La2AsSe (Pmmn, No. 59)
functional: DFT-PBEsol
lowest ω_opt(Γ) (< 0 if imaginary): 64.57 cm^-1
coefficient of linear expansion at 300 K averaged over the three principal axes: 9.658 10⁻⁶/K
mode-averaged Grüneisen parameter at T = 300 K: 1.488
Cp (300 K): 98.88 J/(mol K)
entropy S at T = 298.15 K: 157.68 J/(mol K)

Ag3TaSe2Te2 (Cmm2)
functional: DFT-PBEsol
lowest ω_opt(Γ) (< 0 if imaginary): 38.17 cm^-1
mean electronic dielectric constant ε∞: 6.638
coefficient of linear expansion at 300 K averaged over the three principal axes: 11.63 10⁻⁶/K
mode-averaged Grüneisen parameter at T = 300 K: 0.639
Cp (300 K): 193.60 J/(mol K)
entropy S at T = 298.15 K: 343.04 J/(mol K)

LaAuSn (F-43m)
functional: PET-OMAD-S (machine-learned potential)
lowest ω_opt(Γ) (< 0 if imaginary): 108.3 cm^-1
coefficient of linear expansion at 300 K averaged over the three principal axes: 12.58 10⁻⁶/K
mode-averaged Grüneisen parameter at T = 300 K: 1.912
Cp (300 K): 74.97 J/(mol K)
entropy S at T = 298.15 K: 142.14 J/(mol K)

Sn2GeSi7 (Imm2, No. 44)
functional: PET-OMAD-S (machine-learned potential)
lowest ω_opt(Γ) (< 0 if imaginary): 49.95 cm^-1
coefficient of linear expansion at 300 K averaged over the three principal axes: 2.419 10⁻⁶/K
mode-averaged Grüneisen parameter at T = 300 K: 0.336
Cp (300 K): 214.7 J/(mol K)
entropy S at T = 298.15 K: 275.1 J/(mol K)

TiW (P4/nmm, No. 129)
functional: DFT-PBEsol
lowest ω_opt(Γ) (< 0 if imaginary): 126.8 cm^-1
coefficient of linear expansion at 300 K averaged over the three principal axes: 5.891 10⁻⁶/K
mode-averaged Grüneisen parameter at T = 300 K: 1.275
Cp (300 K): 49.38 J/(mol K)
entropy S at T = 298.15 K: 66.80 J/(mol K)

V3Cu (Cmmm, No. 65)
functional: PET-OMAD-S (machine-learned potential)
lowest ω_opt(Γ) (< 0 if imaginary): 95.33 cm^-1
coefficient of linear expansion at 300 K averaged over the three principal axes: 10.32 10⁻⁶/K
mode-averaged Grüneisen parameter at T = 300 K: 1.728
Cp (300 K): 93.80 J/(mol K)
entropy S at T = 298.15 K: 115.76 J/(mol K)

Ca4SeTe3 (Cmmm, No. 65)
functional: DFT-r2SCAN
lowest ω_opt(Γ) (< 0 if imaginary): 62.83 cm^-1
coefficient of linear expansion at 300 K averaged over the three principal axes: 15.35 10⁻⁶/K
mode-averaged Grüneisen parameter at T = 300 K: 1.517
Cp (300 K): 196.48 J/(mol K)
entropy S at T = 298.15 K: 311.84 J/(mol K)

PtIrSi (F-43m, No. 216)
functional: PET-OMAD-S (machine-learned potential)
lowest ω_opt(Γ) (< 0 if imaginary): 185.6 cm^-1
coefficient of linear expansion at 300 K averaged over the three principal axes: 7.843 10⁻⁶/K
mode-averaged Grüneisen parameter at T = 300 K: 2.265
Cp (300 K): 68.37 J/(mol K)
entropy S at T = 298.15 K: 89.25 J/(mol K)

CaGaN (P4/nmm, No. 129)
functional: DFT-r2SCAN
lowest ω_opt(Γ) (< 0 if imaginary): 83.05 cm^-1
coefficient of linear expansion at 300 K averaged over the three principal axes: 13.16 10⁻⁶/K
linear thermal expansion coefficient perpendicular to the c axis at 300 K: 16.35 10⁻⁶/K
c-axis coefficient of thermal expansion (CTE) at 300 K: 6.777 10⁻⁶/K
mode-averaged Grüneisen parameter at T = 300 K: 1.468
Cp (300 K): 65.19 J/(mol K)

calcium magnesium silicide (CaMgSi) (Pnma, No. 62)
functional: PET-OMAD-S (machine-learned potential)
lowest ω_opt(Γ) (< 0 if imaginary): 123.5 cm^-1
coefficient of linear expansion at 300 K averaged over the three principal axes: 15.21 10⁻⁶/K
mode-averaged Grüneisen parameter at T = 300 K: 1.326
Cp (300 K): 70.20 J/(mol K)
entropy S at T = 298.15 K: 84.39 J/(mol K)

RuPdSi (F-43m, No. 216)
functional: PET-OMAD-S (machine-learned potential)
lowest ω_opt(Γ) (< 0 if imaginary): 218.8 cm^-1
coefficient of linear expansion at 300 K averaged over the three principal axes: 9.996 10⁻⁶/K
mode-averaged Grüneisen parameter at T = 300 K: 2.519
Cp (300 K): 68.58 J/(mol K)
entropy S at T = 298.15 K: 82.32 J/(mol K)

GaTaO4 (Cmmm)
functional: DFT-r2SCAN
lowest ω_opt(Γ) (< 0 if imaginary): 94.90 cm^-1
coefficient of linear expansion at 300 K averaged over the three principal axes: 5.241 10⁻⁶/K
mode-averaged Grüneisen parameter at T = 300 K: 1.165
Cp (300 K): 112.02 J/(mol K)
entropy S at T = 298.15 K: 109.62 J/(mol K)

barium disilicide (BaSi2) (P4332, No. 212)
functional: DFT-PBEsol
lowest ω_opt(Γ) (< 0 if imaginary): 54.51 cm^-1
coefficient of linear expansion at 300 K averaged over the three principal axes: 11.11 10⁻⁶/K
mode-averaged Grüneisen parameter at T = 300 K: 1.269
Cp (300 K): 69.48 J/(mol K)
entropy S at T = 298.15 K: 98.07 J/(mol K)
observed: BaSi2 (Pnma): linear thermal expansion coefficient 8.4 10⁻⁶/K (300 to 1373 K)

SrCa2Se3 (P-3m1, No. 164)
functional: DFT-r2SCAN
lowest ω_opt(Γ) (< 0 if imaginary): 86.51 cm^-1
coefficient of linear expansion at 300 K averaged over the three principal axes: 13.99 10⁻⁶/K
linear thermal expansion coefficient perpendicular to the c axis at 300 K: 14.05 10⁻⁶/K
c-axis coefficient of thermal expansion (CTE) at 300 K: 13.89 10⁻⁶/K
mode-averaged Grüneisen parameter at T = 300 K: 1.449
Cp (300 K): 146.34 J/(mol K)

C15 NbCr2 (Fd-3m, No. 227)
functional: DFT-PBEsol
lowest ω_opt(Γ) (< 0 if imaginary): 195.5 cm^-1
coefficient of linear expansion at 300 K averaged over the three principal axes: 5.537 10⁻⁶/K
mode-averaged Grüneisen parameter at T = 300 K: 1.423
Cp (300 K): 70.92 J/(mol K)
entropy S at T = 298.15 K: 82.44 J/(mol K)
observed: heat capacity 17.45 cal/(mol K) (298 K), standard entropy 83.7 J/(mol K) (cubic, 298 K)

In2Ga2AlSb5 (I-4m2, No. 119)
functional: DFT-PBEsol
lowest ω_opt(Γ) (< 0 if imaginary): 35.20 cm^-1
coefficient of linear expansion at 300 K averaged over the three principal axes: 4.505 10⁻⁶/K
mode-averaged Grüneisen parameter at T = 300 K: 0.512
Cp (300 K): 238.2 J/(mol K)
entropy S at T = 298.15 K: 407.9 J/(mol K)

vanadium diarsenide (VAs2) (C2/m, No. 12)
functional: DFT-PBEsol
lowest ω_opt(Γ) (< 0 if imaginary): 131.3 cm^-1
coefficient of linear expansion at 300 K averaged over the three principal axes: 8.486 10⁻⁶/K
mode-averaged Grüneisen parameter at T = 300 K: 1.425
Cp (300 K): 68.64 J/(mol K)
entropy S at T = 298.15 K: 79.50 J/(mol K)

In2S2Te (I41md, No. 109)
functional: DFT-PBEsol
lowest ω_opt(Γ) (< 0 if imaginary): 27.93 cm^-1
coefficient of linear expansion at 300 K averaged over the three principal axes: 7.098 10⁻⁶/K
mode-averaged Grüneisen parameter at T = 300 K: 0.282
Cp (300 K): 116.85 J/(mol K)
entropy S at T = 298.15 K: 201.45 J/(mol K)

ScNiC2 (Amm2, No. 38)
functional: DFT-r2SCAN
lowest ω_opt(Γ) (< 0 if imaginary): 218.5 cm^-1
coefficient of linear expansion at 300 K averaged over the three principal axes: 8.116 10⁻⁶/K
mode-averaged Grüneisen parameter at T = 300 K: 1.419
Cp (300 K): 74.48 J/(mol K)
entropy S at T = 298.15 K: 71.12 J/(mol K)

BeCdSi2As4 (I-4, No. 82)
functional: PET-OMAD-S (machine-learned potential)
lowest ω_opt(Γ) (< 0 if imaginary): 71.22 cm^-1
coefficient of linear expansion at 300 K averaged over the three principal axes: 4.984 10⁻⁶/K
mode-averaged Grüneisen parameter at T = 300 K: 0.621
Cp (300 K): 174.88 J/(mol K)
entropy S at T = 298.15 K: 226.80 J/(mol K)

Mg4SeTe3 (Cmmm, No. 65)
functional: DFT-r2SCAN
lowest ω_opt(Γ) (< 0 if imaginary): 44.27 cm^-1
coefficient of linear expansion at 300 K averaged over the three principal axes: 21.13 10⁻⁶/K
mode-averaged Grüneisen parameter at T = 300 K: 2.127
Cp (300 K): 199.20 J/(mol K)
entropy S at T = 298.15 K: 306.16 J/(mol K)

La2Zr2O7 (C2/m)
functional: DFT-PBEsol
lowest ω_opt(Γ) (< 0 if imaginary): 83.18 cm^-1
coefficient of linear expansion at 300 K averaged over the three principal axes: 0.077 10⁻⁶/K
mode-averaged Grüneisen parameter at T = 300 K: 0.011
Cp (300 K): 222.2 J/(mol K)
entropy S at T = 298.15 K: 257.2 J/(mol K)
observed: La2Zr2O7 (Fd-3m): linear thermal expansion coefficient 9.1 10⁻⁶/K (293 to 1273 K)

potassium tetrachloropalladate(II) (K2PdCl4) (P4/mmm, No. 123)
functional: DFT-PBEsol
lowest ω_opt(Γ) (< 0 if imaginary): 77.00 cm^-1
coefficient of linear expansion at 300 K averaged over the three principal axes: 45.69 10⁻⁶/K
linear thermal expansion coefficient perpendicular to the c axis at 300 K: 35.05 10⁻⁶/K
c-axis coefficient of thermal expansion (CTE) at 300 K: 66.97 10⁻⁶/K
mode-averaged Grüneisen parameter at T = 300 K: 1.413
Cp (300 K): 174.93 J/(mol K)

SiO2 (C2221)
functional: DFT-PBEsol
lowest ω_opt(Γ) (< 0 if imaginary): 45.07 cm^-1
coefficient of linear expansion at 300 K averaged over the three principal axes: 22.51 10⁻⁶/K
mode-averaged Grüneisen parameter at T = 300 K: 0.682
Cp (300 K): 46.14 J/(mol K)
entropy S at T = 298.15 K: 49.62 J/(mol K)
observed: SiO2 (alpha, P3121): standard entropy 41.84 J/(mol K) (298 K); SiO2 (amorphous, fused silica): linear thermal expansion coefficient 0.51 10⁻⁶/K (273 to 373 K); SiO2 (quartz α): heat capacity 44.43 J/(mol K); SiO2 (quartz, P3121): Grüneisen parameter 0.667 (thermal Grüneisen parameter)